{"compound": "C15H11N3O3", "space_group": "Cc", "method": "r²SCAN+rVV10", "number of electrons in occupied 2p states per N atom": 3.1, "nitrogen 2p band centre (filled states only, valence band top at zero) [eV]": -6.63}
{"compound": "La3Ni2PtZn3", "space_group": "P-62m", "method": "r²SCAN", "number of electrons in occupied 5d states per Pt atom": 9.2, "occupied Pt 5d band centre relative to EF [eV]": -3.41, "number of electrons in occupied 3d states per Zn atom": 10, "occupied Zn 3d band centre relative to EF [eV]": -7.24}
{"compound": "Ag2PtIn", "space_group": "P4/mmm", "method": "r²SCAN", "number of electrons in occupied 4d states per Ag atom": 9.8, "occupied Ag 4d band centre relative to EF [eV]": -5.14, "number of electrons in occupied 5d states per Pt atom": 9.2, "occupied Pt 5d band centre relative to EF [eV]": -3.00, "number of electrons in occupied 5s states per In atom": 1.3, "occupied In 5s band centre relative to EF [eV]": -6.35}
{"compound": "La3RhAg", "space_group": "P-1", "method": "r²SCAN", "number of electrons in occupied 4d states per Ag atom": 9.7, "occupied Ag 4d band centre relative to EF [eV]": -4.92}
{"compound": "C7H5CuN3O2", "space_group": "Pnma", "method": "r²SCAN+rVV10", "number of electrons in occupied 2p states per N atom": 3.2, "nitrogen 2p band centre (filled states only, valence band top at zero) [eV]": -5.12, "number of electrons in occupied 1s states per H atom": 0.7, "hydrogen 1s band centre (filled states only, valence band top at zero) [eV]": -5.79}
{"compound": "CdFeSn(PO4)3", "space_group": "R3c", "method": "r²SCAN+U", "number of electrons in occupied 5p states per Sn atom": 0.9, "tin 5p band centre (filled states only, valence band top at zero) [eV]": -5.99, "number of electrons in occupied 3p states per P atom": 1.0, "phosphorus 3p band centre (filled states only, valence band top at zero) [eV]": -5.14, "number of electrons in occupied 2p states per O atom": 5.1, "oxygen 2p band centre (filled states only, valence band top at zero) [eV]": -2.93}
{"compound": "Li7NpO6", "space_group": "R3", "method": "r²SCAN+U", "number of electrons in occupied 6d states per Np atom": 1.7, "neptunium 6d band centre (filled states only, valence band top at zero) [eV]": -3.98, "number of electrons in occupied 5f states per Np atom": 3.6, "neptunium 5f band centre (filled states only, valence band top at zero) [eV]": -1.61, "number of electrons in occupied 2p states per O atom": 5.1, "oxygen 2p band centre (filled states only, valence band top at zero) [eV]": -2.87}
{"compound": "SrAg4Si2", "space_group": "Cmmm", "method": "r²SCAN", "number of electrons in occupied 4d states per Ag atom": 9.8, "occupied Ag 4d band centre relative to EF [eV]": -5.11, "number of electrons in occupied 3p states per Si atom": 3.4, "occupied Si 3p band centre relative to EF [eV]": -3.04}